cubic ZrAuIn(311) (F-43m), terminated by Au over Zr, from the bulk band edges; DFT-HSE06; surface ionization energy: 4.0 eV
CsTiF4 (P4/nmm), (100) surface, ending in half a plane of CsF over F, from the bulk band edges; r2SCAN+U; surface ionization energy: 3.6 eV
rhombohedral SrBi2Se4(0001) (R-3m), terminated by Se over Bi, from the bulk band edges; r2SCAN+rVV10; surface ionization energy: 5.9 eV
BiAsS3 (Pnma), (001) surface, 19.5 Å film; SCAN+rVV10; surface ionization energy: 5.7 eV
hexagonal Ba4Nb2O9(10-14) (P6_3/m), terminated by 3 O over NbO2, from the bulk band edges; DFT-HSE06; surface ionization energy: 5.9 eV
α-B(10-14) (R-3m), terminated by B over B, from the bulk band edges; DFT-HSE06; surface ionization energy: 5.4 eV
FeAsO3 (Pnma), (001) surface; DFT-r2SCAN; surface ionization energy: 5.9 eV
K2AgAuTe2 (P-6m2), (11-20) surface, 9.4 Å film; WC; surface ionization energy: 4.3 eV
orthorhombic ordered CaSe0.8S0.2(001) (Immm), terminated by a half-occupied layer of CaSe over CaSe, CaSe and CaSe, from the bulk band edges; DFT-HSE06; surface ionization energy: 5.3 eV